Computed values

Calculations on Na2ZnCoF6 (#14) with r²SCAN+U yield a conventional cell volume (Z = 2) of 232.6 Å³.
With PET-OMat-S (machine-learned potential), we obtain for Co5Pd2Ni (#160) a conventional cell volume (hexagonal axes, Z = 3) of 291.7 Å³ and a volume per atom of 12.15 Å³.